Calculated properties

DFT-r2SCAN gives the Ti-Nb-V compound Ti3Nb4V2 (space group P-1) an average Bader charge of Ti of 0.70 e, an average Bader charge of Nb of -0.44 e and an average Bader charge of V of -0.16 e.
r2SCAN+rVV10 gives the silver bismuth tin selenide AgBiSnSe3 (space group P3m1) a mass per unit volume of 7.33 g cm⁻³, an energy relative to competing phases of 26 meV atom⁻¹ and an E_coh of 3.24 eV per atom.
DFT-r2SCAN gives the lanthanum indium chromium sulfide La3InCrS7 (space group P1) an effective valence band density of states (300 K) of 2.1e+20 per cm³, a VB1–VB2 splitting in the spin channel of the VBM of 1.06 eV and a magnitude of the VBM offset between spin channels of 0.02 eV.
r2SCAN with HSE06 band edges predicts that a Zr-on-Si antisite in reidite (O4SiZr) has a (+/0) CTL above the VBM of 0.71 eV and a donor ionization energy (+/0) of 5.27 eV.
r2SCAN + spin-orbit coupling predicts that Ag2SSe2Te (space group Cc) (remark: The undoped crystal's own electrons and holes change the coefficient by 10 μV/K or more up to 10¹⁸ per cm³ at 600 K and up to 10¹⁹ at 900 K, and the second set's often at heavier doping and lower temperature too. Those values hang on the gap, and on giving electrons and holes the same relaxation time. r2SCAN usually makes a gap too narrow. HSE06 gives these bands a gap of 1.24 eV) has an intrinsic Seebeck coefficient at 600 K with DOS scattering of -225 uV/K and an intrinsic Seebeck coefficient at 900 K with DOS scattering of -115 uV/K.
DFT-r2SCAN gives the Y-Ni-Al compound Y3Ni2Al9 (space group Immm) an interband imaginary permittivity ε″ at 0.5 eV of 34, an interband imaginary permittivity ε″ at 0.75 eV of 30, an interband imaginary permittivity ε″ at 1 eV of 29, an interband imaginary permittivity ε″ at 1.25 eV of 27, an interband imaginary permittivity ε″ at 1.5 eV of 30 and an interband imaginary permittivity ε″ at 2 eV of 23.
r2SCAN+rVV10 predicts that TiRe(111) [Pm-3m] deposited on YOF(0001) [R-3m] (remark: this method failed a lab check: work of separation) has an ideal work of separation (W_sep) of 0.716 J m⁻².
AM05 predicts that Zr6AlGa2N3 (space group C2/m) has a calculated energy gap of 0.00 eV.
r2SCAN + spin-orbit coupling gives Tl2BaSnSe4 (space group I-42m) a magnitude of the valence-band spin splitting of 0.00 meV and a CB spin splitting of 120 meV.
DFT-r2SCAN gives La3N2Sb (space group Pmmn) a 5d orbital population per La atom (occupied states) of 1.6, a normalized first moment of the occupied La 5d projected density of states about the VBM of -2.42 eV, a 4f orbital population per La atom (occupied states) of 0.2, a normalized first moment of the occupied La 4f projected density of states about the VBM of -1.83 eV, a 5s orbital population per Sb atom (occupied states) of 1.6 and a normalized first moment of the occupied Sb 5s projected density of states about the VBM of -8.54 eV.
r2SCAN+rVV10 shifted to the HSE06 gap predicts that the K-Pd-Bi compound K2PdBi2 (space group Cmcm) has a long-wavelength refractive index of 3.83, an electronic dielectric constant of 14.7, a n(589 nm) of 2.95, a birefringence Δn at long wavelengths of 1.242, a birefringence value (Δn) at λ = 589 nm of 0.404 and a direct absorption onset at α = 1 μm⁻¹ of 0.91 eV.
r2SCAN+rVV10 predicts that the potassium gold telluride KAuTe (space group Pmma) has a 5p orbital population per Te atom (occupied states) of 4.8 and a normalized first moment of the occupied Te 5p projected density of states about the VBM of -2.32 eV.